We ran MACE-MPA-0 (machine-learned potential) on rhombohedral Sc₄Co₂NiZn (R3̄m, rhombohedral) and found that its unit cell volume (hexagonal axes, Z = 3) is 387.6 Å³ and its volume per atom is 16.15 Å³. We ran r2SCAN+rVV10 on cubic Sc₆Al₂O (Fm3̄m, cubic) and found that its unit cell volume (36 atoms) is 683.0 Å³. When rhombohedral Zr₆CCl₁₂ (R3̄, rhombohedral) is calculated with r2SCAN+rVV10, the unit cell volume (hexagonal axes, Z = 3) is 1284 Å³ and the volume per atom is 22.53 Å³. When Ti2Si3C3Sn2 (R3m) is calculated with PET-OMat-S (machine-learned potential), the unit cell volume (hexagonal axes, 30 atoms) is 471.6 Å³ and the volume per atom is 15.72 Å³. When tetragonal InAlPb₂ (P4/mmm, tetragonal) is calculated with rev-vdW-DF2, the unit cell volume is 108.9 Å³, the number of formula units Z is 1 and the volume per atom is 27.23 Å³. When fluorite-type SiO₂ is calculated with r2SCAN+D3(BJ), the unit cell volume is 92.32 Å³ and the number of atoms in the cell is 12. When rhombohedral LiTaO₂ (R3m, rhombohedral) is calculated with DFT (PBEsol), the unit cell volume (hexagonal axes, 12 atoms) is 114.4 Å³. We ran r2SCAN+rVV10 on rhombohedral NaIn₂AcBr₆ (R3, rhombohedral) and found that its unit cell volume (hexagonal axes) is 1095 Å³ and its number of formula units Z is 3. We ran BEEF-vdW on orthorhombic SnPd and found that its unit cell volume (Z = 4) is 163.8 Å³. We ran PET-MAD-S 1.6 (machine-learned potential) on trigonal Sr₂Ag₂PBi (P3m1, trigonal) and found that its unit cell volume is 160.7 Å³ and its number of formula units Z is 1. We ran r2SCAN meta-GGA on Pb3Zr2TiO9 (Amm2) and found that its unit cell volume is 418.6 Å³ and its number of formula units Z is 2. We ran r2SCAN meta-GGA on hexagonal Ta₃Nb₃BeSn₂ (P6̄2m, hexagonal) and found that its unit cell volume is 162.5 Å³ and its number of formula units Z is 1. We ran SG4 on orthorhombic ZnMg₃S₄ (Fmm2, orthorhombic) and found that its unit cell volume is 690.6 Å³, its number of atoms in the cell is 32 and its volume per atom is 21.58 Å³. We ran r2SCAN meta-GGA on monoclinic ScTa₅C₅ (C2/m, monoclinic) and found that its unit cell volume is 265.3 Å³ and its number of atoms in the cell is 22. We ran PET-OMat-S+D3(BJ) (machine-learned potential) on orthorhombic In₄P₃Sb (Amm2, orthorhombic) and found that its unit cell volume is 444.9 Å³ and its number of atoms in the cell is 16. We ran HSE06 hybrid DFT on rhombohedral K₂NaYCl₆ (R3̄, rhombohedral) and found that its unit cell volume (hexagonal axes) is 890.5 Å³, its number of formula units Z is 3 and its volume per atom is 29.68 Å³. When rhombohedral Ni₂GaGe₃ (R3m, rhombohedral) is calculated with r2SCAN meta-GGA, the unit cell volume (hexagonal axes) is 270.4 Å³ and the number of atoms in the cell is 18. When CrV(PO4)2 (P1) is calculated with r2SCAN+U, the unit cell volume is 420.8 Å³ and the number of atoms in the cell is 36. When tetragonal NbAs (I4₁md, tetragonal) is calculated with PET-MAD-S 1.6 (machine-learned potential), the unit cell volume is 140.4 Å³ and the number of atoms in the cell is 8. We ran r2SCAN meta-GGA on monoclinic Gd₂MgGeO₆ (P2₁/c, monoclinic) and found that its unit cell volume (Z = 2) is 223.6 Å³ and its volume per atom is 11.18 Å³. When monoclinic Y₂ScAlO₆ (C2/m, monoclinic) is calculated with HSE06 hybrid DFT, the unit cell volume (Z = 2) is 224.7 Å³. When monoclinic Ir₃Rh₅Sn₄ (Pm, monoclinic) is calculated with r2SCAN meta-GGA, the unit cell volume is 190.0 Å³ and the number of atoms in the cell is 12. When orthorhombic Fe₂PdPt₃Ni₂ (Cmmm, orthorhombic) is calculated with EAM (force field), the unit cell volume (16 atoms) is 204.6 Å³ and the volume per atom is 12.79 Å³. When monoclinic Au₄Ag (C2/m, monoclinic) is calculated with DFT (PBEsol), the unit cell volume is 171.4 Å³ and the number of formula units Z is 2.